Pd3Cu4Ag [I4/mmm] | r²SCAN | electrons per atom (filled shells, Pd 4d): 9.5 | band centre from the Fermi level (filled shells, Pd 4d): -2.63 eV | electrons per atom (filled shells, Cu 3d): 9.8 | band centre from the Fermi level (filled shells, Cu 3d): -2.11 eV | electrons per atom (filled shells, Ag 4d): 9.8 | band centre from the Fermi level (filled shells, Ag 4d): -4.92 eV
Ba3Sc2Cr2As2O5 [I4/mmm] | r²SCAN | electrons per atom (filled shells, As 4s): 1.7 | band centre from the Fermi level (filled shells, As 4s): -10.63 eV | electrons per atom (filled shells, As 4p): 4.2 | band centre from the Fermi level (filled shells, As 4p): -2.64 eV | electrons per atom (filled shells, O 2p): 5.1 | band centre from the Fermi level (filled shells, O 2p): -3.57 eV
Na2LaYF8 [I-4m2] | r²SCAN | electrons per atom (filled shells, La 5d): 0.9 | band centre from the valence band top (filled shells, La 5d): -2.06 eV | electrons per atom (filled shells, La 4f): 0.2 | band centre from the valence band top (filled shells, La 4f): -1.12 eV | electrons per atom (filled shells, Y 4d): 0.9 | band centre from the valence band top (filled shells, Y 4d): -2.10 eV
C8H12N6O4 [P21/c] | r²SCAN+rVV10 | electrons per atom (filled shells, N 2p): 3.6 | band centre from the valence band top (filled shells, N 2p): -4.01 eV
BaCaHgBi2 [Cmc21] | r²SCAN+rVV10 | electrons per atom (filled shells, Bi 6p): 4.6 | band centre from the Fermi level (filled shells, Bi 6p): -2.05 eV
CsCdMoF6 [Imma] | r²SCAN+U | electrons per atom (filled shells, F 2p): 5.7 | band centre from the valence band top (filled shells, F 2p): -4.16 eV
Y2PdPt3Ga4 [P-4m2] | r²SCAN | electrons per atom (filled shells, Ga 4s): 1.1 | band centre from the Fermi level (filled shells, Ga 4s): -7.04 eV | electrons per atom (filled shells, Ga 4p): 2.3 | band centre from the Fermi level (filled shells, Ga 4p): -3.45 eV
La12Pd5Sn [Immm] | r²SCAN | electrons per atom (filled shells, Sn 5s): 1.4 | band centre from the Fermi level (filled shells, Sn 5s): -7.23 eV | electrons per atom (filled shells, Sn 5p): 3.0 | band centre from the Fermi level (filled shells, Sn 5p): -1.88 eV
Cu2VTe3 [C2/m] | r²SCAN | electrons per atom (filled shells, Cu 3d): 9.8 | band centre from the Fermi level (filled shells, Cu 3d): -2.86 eV | electrons per atom (filled shells, V 3d): 3.9 | band centre from the Fermi level (filled shells, V 3d): -1.50 eV | electrons per atom (filled shells, Te 5s): 1.8 | band centre from the Fermi level (filled shells, Te 5s): -11.46 eV
La7RuCl12 [R-3] | r²SCAN+rVV10 | electrons per atom (filled shells, Cl 3p): 5.4 | band centre from the valence band top (filled shells, Cl 3p): -5.67 eV
HfRhPdPt [Pmmm] | r²SCAN | electrons per atom (filled shells, Hf 5d): 2.8 | band centre from the Fermi level (filled shells, Hf 5d): -3.22 eV | electrons per atom (filled shells, Rh 4d): 8.3 | band centre from the Fermi level (filled shells, Rh 4d): -2.34 eV | electrons per atom (filled shells, Pd 4d): 9.2 | band centre from the Fermi level (filled shells, Pd 4d): -3.37 eV
ScGe2TaO8 [I-4m2] | r²SCAN | electrons per atom (filled shells, Ta 5d): 2.3 | band centre from the valence band top (filled shells, Ta 5d): -3.73 eV | electrons per atom (filled shells, O 2p): 5.0 | band centre from the valence band top (filled shells, O 2p): -2.32 eV
RbTlCuBr4 [P2_1] | r²SCAN+U+rVV10 | electrons per atom (filled shells, Rb 4p): 6.0 | band centre from the valence band top (filled shells, Rb 4p): -9.45 eV | electrons per atom (filled shells, Tl 6s): 2.0 | band centre from the valence band top (filled shells, Tl 6s): -3.49 eV | electrons per atom (filled shells, Tl 6p): 0.8 | electrons per atom (filled shells, Cu 3d): 9.5
KVO(PO4) [P2_12_12_1] | r²SCAN+U | electrons per atom (filled shells, K 3p): 6.0 | band centre from the valence band top (filled shells, K 3p): -12.02 eV | electrons per atom (filled shells, V 3d): 3.0 | band centre from the valence band top (filled shells, V 3d): -3.08 eV | electrons per atom (filled shells, P 3p): 1.0 | band centre from the valence band top (filled shells, P 3p): -6.46 eV
LiCe2In3 [P6_3/mmc] | r²SCAN | electrons per atom (filled shells, In 5p): 2.2 | band centre from the Fermi level (filled shells, In 5p): -2.05 eV
Ba3SrSb2O9 [P-1] | r²SCAN | electrons per atom (filled shells, Ba 5p): 5.9 | band centre from the valence band top (filled shells, Ba 5p): -10.63 eV | electrons per atom (filled shells, Sb 5s): 0.7 | band centre from the valence band top (filled shells, Sb 5s): -6.97 eV | electrons per atom (filled shells, Sb 5p): 1.1 | band centre from the valence band top (filled shells, Sb 5p): -3.65 eV
Cs2NbCl5F [I4mm] | r²SCAN+rVV10 | electrons per atom (filled shells, Cs 5p): 6.0 | band centre from the valence band top (filled shells, Cs 5p): -8.13 eV | electrons per atom (filled shells, Nb 4d): 3.0 | band centre from the valence band top (filled shells, Nb 4d): -4.13 eV | electrons per atom (filled shells, Cl 3p): 5.5 | band centre from the valence band top (filled shells, Cl 3p): -3.61 eV
Mn4GaGe3 [R3] | r²SCAN | electrons per atom (filled shells, Mn 3d): 5.8 | band centre from the Fermi level (filled shells, Mn 3d): -2.69 eV | electrons per atom (filled shells, Ga 4s): 1.3 | band centre from the Fermi level (filled shells, Ga 4s): -6.72 eV | electrons per atom (filled shells, Ga 4p): 2.4 | band centre from the Fermi level (filled shells, Ga 4p): -4.04 eV
Nd2O2S [P-3m1] | r²SCAN | electrons per atom (filled shells, Nd 5d): 1.4 | band centre from the valence band top (filled shells, Nd 5d): -2.49 eV | electrons per atom (filled shells, O 2p): 4.8 | band centre from the valence band top (filled shells, O 2p): -2.20 eV | electrons per atom (filled shells, S 3p): 4.8 | band centre from the valence band top (filled shells, S 3p): -1.21 eV
BaSr2Pd [Pnna] | r²SCAN | electrons per atom (filled shells, Ba 5p): 6.0 | band centre from the Fermi level (filled shells, Ba 5p): -14.46 eV | electrons per atom (filled shells, Pd 4d): 9.7 | band centre from the Fermi level (filled shells, Pd 4d): -3.05 eV
C10H6Br4Cl2CoN2 [P-4b2] | r²SCAN+rVV10 | electrons per atom (filled shells, H 1s): 0.7 | band centre from the valence band top (filled shells, H 1s): -6.80 eV | electrons per atom (filled shells, Br 4p): 5.0 | band centre from the valence band top (filled shells, Br 4p): -3.02 eV | electrons per atom (filled shells, Cl 3p): 5.6 | band centre from the valence band top (filled shells, Cl 3p): -2.44 eV
TaNb4Zn [P4/mmm] | r²SCAN | electrons per atom (filled shells, Ta 5d): 3.9 | band centre from the Fermi level (filled shells, Ta 5d): -1.73 eV | electrons per atom (filled shells, Nb 4d): 4.4 | band centre from the Fermi level (filled shells, Nb 4d): -1.71 eV | electrons per atom (filled shells, Zn 3d): 9.9 | band centre from the Fermi level (filled shells, Zn 3d): -7.12 eV
Hf3PdPt2Zn2Al [Amm2] | r²SCAN | electrons per atom (filled shells, Zn 3d): 9.9 | band centre from the Fermi level (filled shells, Zn 3d): -7.33 eV | electrons per atom (filled shells, Al 3p): 2.5 | band centre from the Fermi level (filled shells, Al 3p): -3.24 eV
HfTi2Ni2Pd2As4 [Pm] | r²SCAN | electrons per atom (filled shells, Hf 5d): 3.1 | band centre from the Fermi level (filled shells, Hf 5d): -3.28 eV | electrons per atom (filled shells, Ti 3d): 2.9 | band centre from the Fermi level (filled shells, Ti 3d): -2.30 eV | electrons per atom (filled shells, Ni 3d): 8.9 | band centre from the Fermi level (filled shells, Ni 3d): -2.33 eV